At the r2SCAN level, tetragonal AgMg2AlTe4 (I-4, tetragonal) shows a cell volume V of 516.3 Å³, a number of atoms in the cell of 16 and a volume per atom of 32.27 Å³.
According to MACE-MPA-0 (machine-learned potential), Ta4SnC2As (P-6m2) has a cell volume V (8 atoms) of 120.0 Å³.
According to r2SCAN, TiFeCoGe (F-43m) has a cell volume V of 192.4 Å³ and a number of formula units Z of 4.
According to PBE+D3(BJ), TiSSe (P3m1) has a cell volume V of 57.87 Å³, a number of atoms in the cell of 3 and a volume per atom of 19.29 Å³.
At the r2SCAN+rVV10 level, rhombohedral NiCuAl2 (R3m, rhombohedral) shows a cell volume V (hexagonal axes) of 155.5 Å³ and a number of atoms in the cell of 12.
According to PBEsol, orthorhombic YFeC2 (Amm2, orthorhombic) has a cell volume V (8 atoms) of 94.37 Å³.
At the r2SCAN level, tetragonal WCo3Al2 (P4/mmm, tetragonal) shows a cell volume V of 70.36 Å³ and a number of atoms in the cell of 6.
According to PBE+D3, rock-salt lanthanum antimonide (Fm-3m, cubic) has a cell volume V of 274.2 Å³ and a number of formula units Z of 4.
At the r2SCAN level, SrRu2Te5 (Cmcm) shows a cell volume V (Z = 4) of 884.5 Å³.
According to OFR2, NbWIr2 (Pmmm) has a cell volume V of 60.78 Å³ and a number of atoms in the cell of 4.
According to r2SCAN+D4, monoclinic AgHgBr3 (C2/m, monoclinic) has a cell volume V (20 atoms) of 607.0 Å³.
According to r2SCAN+rVV10, monoclinic Bi2Pd2Pt7Te6 (Cm, monoclinic) has a cell volume V (Z = 2) of 769.8 Å³.